Computed values

Task: estimate the r2SCAN+U result for Ca8Zn3CoSi8O28 (space group P-4).
Answer: stiffness coefficient c16 -0.2 GPa